Simulation summary

Crystal  Space group  Method  Result
orthorhombic TiAu4In  No. 47  DFT-r2SCAN  electrons per atom (filled shells, Ti 3d) 2.9; band centre from the Fermi level (filled shells, Ti 3d) -1.98 eV; electrons per atom (filled shells, Au 5d) 9.6; band centre from the Fermi level (filled shells, Au 5d) -4.95 eV; electrons per atom (filled shells, In 5s) 1.2; band centre from the Fermi level (filled shells, In 5s) -6.24 eV
TaNbNiPt  P4mm  DFT-r2SCAN  electrons per atom (filled shells, Ta 5d) 3.9; band centre from the Fermi level (filled shells, Ta 5d) -2.96 eV; electrons per atom (filled shells, Nb 4d) 4.3; band centre from the Fermi level (filled shells, Nb 4d) -2.65 eV; electrons per atom (filled shells, Ni 3d) 8.8; band centre from the Fermi level (filled shells, Ni 3d) -2.08 eV
rhombohedral LiZr2(AsO4)3  No. 167  DFT-r2SCAN  electrons per atom (filled shells, O 2p) 5.0; band centre from the valence band top (filled shells, O 2p) -2.19 eV
hexagonal La3AuSnSe7  No. 173  r²SCAN+rVV10  electrons per atom (filled shells, La 5d) 1.8; electrons per atom (filled shells, La 4f) 0.2; band centre from the valence band top (filled shells, La 4f) -1.30 eV; electrons per atom (filled shells, Au 5d) 9.5; band centre from the valence band top (filled shells, Au 5d) -3.47 eV; electrons per atom (filled shells, Sn 5s) 1.2
rhombohedral La2YCu2Al7  No. 166  DFT-r2SCAN  electrons per atom (filled shells, La 5d) 2.5; band centre from the Fermi level (filled shells, La 5d) -2.06 eV; electrons per atom (filled shells, La 4f) 0.2; band centre from the Fermi level (filled shells, La 4f) -1.32 eV; electrons per atom (filled shells, Y 4d) 2.1; band centre from the Fermi level (filled shells, Y 4d) -2.15 eV
rhombohedral SrRhZnIn  No. 160  DFT-r2SCAN  electrons per atom (filled shells, Rh 4d) 8.8; band centre from the Fermi level (filled shells, Rh 4d) -1.94 eV; electrons per atom (filled shells, Zn 3d) 10; band centre from the Fermi level (filled shells, Zn 3d) -7.27 eV; electrons per atom (filled shells, In 5s) 1.5; band centre from the Fermi level (filled shells, In 5s) -5.50 eV
rhombohedral Sr2PbUS6  No. 146  r²SCAN+rVV10  electrons per atom (filled shells, Pb 6s) 1.9; band centre from the valence band top (filled shells, Pb 6s) -6.82 eV; electrons per atom (filled shells, Pb 6p) 1.6; electrons per atom (filled shells, U 6d) 2.9; electrons per atom (filled shells, U 5f) 2.8; band centre from the valence band top (filled shells, U 5f) -1.59 eV
Mg3Ag2Ga4  C2/m  DFT-r2SCAN  electrons per atom (filled shells, Ag 4d) 9.8; band centre from the Fermi level (filled shells, Ag 4d) -5.60 eV; electrons per atom (filled shells, Ga 4s) 1.3; band centre from the Fermi level (filled shells, Ga 4s) -6.68 eV; electrons per atom (filled shells, Ga 4p) 2.8; band centre from the Fermi level (filled shells, Ga 4p) -3.21 eV
monoclinic C12H16Fe2N4O2S2  No. 9  r²SCAN+rVV10  electrons per atom (filled shells, N 2p) 3.2; band centre from the valence band top (filled shells, N 2p) -5.12 eV; electrons per atom (filled shells, H 1s) 0.6; band centre from the valence band top (filled shells, H 1s) -6.42 eV; electrons per atom (filled shells, Fe 3d) 6.9; band centre from the valence band top (filled shells, Fe 3d) -1.56 eV
monoclinic Ba6RhAg2Au  No. 14  DFT-r2SCAN  electrons per atom (filled shells, Ba 5p) 6.0; band centre from the Fermi level (filled shells, Ba 5p) -14.26 eV; electrons per atom (filled shells, Rh 4d) 9.1; band centre from the Fermi level (filled shells, Rh 4d) -1.88 eV; electrons per atom (filled shells, Ag 4d) 9.9; band centre from the Fermi level (filled shells, Ag 4d) -4.78 eV
orthorhombic CsKAs2P  No. 69  r²SCAN+rVV10  electrons per atom (filled shells, As 4p) 3.7; band centre from the valence band top (filled shells, As 4p) -3.09 eV; electrons per atom (filled shells, P 3p) 3.8; band centre from the valence band top (filled shells, P 3p) -3.19 eV
monoclinic MoSb2S  No. 12  DFT-r2SCAN  electrons per atom (filled shells, S 3p) 4.3; band centre from the Fermi level (filled shells, S 3p) -4.45 eV